crystal; space group; system; method; result
double perovskite La2MgO6Pt; -; temperature: 600 K; r2SCAN; "cubic force at classical thermal amplitudes (% of harmonic) 22; 100 × τ_4ph⁻¹/τ_total⁻¹ for heat-carrying modes 10; wave-like tunneling share of κ_L in percent 20"
Nb2O3; C2/c; at 300 K; r2SCAN; "cubic force at classical thermal amplitudes (% of harmonic) 13; 100 × τ_4ph⁻¹/τ_total⁻¹ for heat-carrying modes 1; wave-like tunneling share of κ_L in percent 1"
trigonal MgO6TeZr; P-31c; temperature: 600 K; r2SCAN; "cubic force at classical thermal amplitudes (% of harmonic) 19; 100 × τ_4ph⁻¹/τ_total⁻¹ for heat-carrying modes 13; wave-like tunneling share of κ_L in percent 23"
orthorhombic B2FLaO4; Pbca; temperature: 300 K; r2SCAN; cubic force at classical thermal amplitudes (% of harmonic) 13
AlSiP3; Pnma; at 300 K; r2SCAN; "cubic force at classical thermal amplitudes (% of harmonic) 15; 100 × τ_4ph⁻¹/τ_total⁻¹ for heat-carrying modes 7; wave-like tunneling share of κ_L in percent 3"
orthorhombic CsSe3TmZn; Cmcm; temperature: 300 K; r2SCAN+rVV10; "cubic force at classical thermal amplitudes (% of harmonic) 20; 100 × τ_4ph⁻¹/τ_total⁻¹ for heat-carrying modes 13; wave-like tunneling share of κ_L in percent 5"
orthorhombic yttrium cobaltite; -; temperature: 300 K; r2SCAN+U; "cubic force at classical thermal amplitudes (% of harmonic) 14; 100 × τ_4ph⁻¹/τ_total⁻¹ for heat-carrying modes 4; wave-like tunneling share of κ_L in percent 4"
monoclinic FO2Sb; C2/c; temperature: 600 K; r2SCAN; "cubic force at classical thermal amplitudes (% of harmonic) 21; 100 × τ_4ph⁻¹/τ_total⁻¹ for heat-carrying modes 9; wave-like tunneling share of κ_L in percent 5"
monoclinic B3Be2KO7; C2/c; temperature: 300 K; r2SCAN; cubic force at classical thermal amplitudes (% of harmonic) 13
orthorhombic BaMgO7Te2; Ama2; temperature: 600 K; r2SCAN; "cubic force at classical thermal amplitudes (% of harmonic) 20; 100 × τ_4ph⁻¹/τ_total⁻¹ for heat-carrying modes 14; wave-like tunneling share of κ_L in percent 24"
monoclinic AlIn2S6Y; C2/c; temperature: 600 K; r2SCAN+rVV10; "cubic force at classical thermal amplitudes (% of harmonic) 26; 100 × τ_4ph⁻¹/τ_total⁻¹ for heat-carrying modes 19; wave-like tunneling share of κ_L in percent 30"
trigonal BaO8P2Sn; P-3; temperature: 300 K; r2SCAN; "cubic force at classical thermal amplitudes (% of harmonic) 13; 100 × τ_4ph⁻¹/τ_total⁻¹ for heat-carrying modes 17; wave-like tunneling share of κ_L in percent 11"